DFT-r2SCAN run on SrRh4Si3 (P4/mmm) finished: absorption of a small sphere in water (400 to 700 nm) = 18 μm²/μm³, absorption of a small sphere in water (700 to 1350 nm) = 6.7 μm²/μm³
DFT-r2SCAN run on CoIrGaAl (P4mm) finished: absorption of a small sphere in water (400 to 700 nm) = 16 μm²/μm³, absorption of a small sphere in water (700 to 1350 nm) = 7.1 μm²/μm³
DFT-r2SCAN run on ZrV2P (Cmcm) finished: absorption of a small sphere in water (400 to 700 nm) = 12 μm²/μm³, absorption of a small sphere in water (700 to 1350 nm) = 4.3 μm²/μm³
DFT-r2SCAN run on C14 Laves phase YRe2 finished: absorption of a small sphere in water (400 to 700 nm) = 13 μm²/μm³, absorption of a small sphere in water (700 to 1350 nm) = 3.3 μm²/μm³
DFT-r2SCAN run on Mg3Ag4In (P4/mmm) finished: absorption of a small sphere in water (400 to 700 nm) = 11 μm²/μm³, absorption of a small sphere in water (700 to 1350 nm) = 5.3 μm²/μm³
DFT-r2SCAN run on Sc4AgAu3 (R-3m) finished: absorption of a small sphere in water (400 to 700 nm) = 26 μm²/μm³, absorption of a small sphere in water (700 to 1350 nm) = 9.5 μm²/μm³
DFT-r2SCAN run on Hf4C2BiTe (P-6m2) finished: absorption of a small sphere in water (400 to 700 nm) = 19 μm²/μm³, absorption of a small sphere in water (700 to 1350 nm) = 5.4 μm²/μm³
DFT-r2SCAN run on Mg3Pt12Al (P4/mmm) finished: absorption of a small sphere in water (400 to 700 nm) = 12 μm²/μm³, absorption of a small sphere in water (700 to 1350 nm) = 4.3 μm²/μm³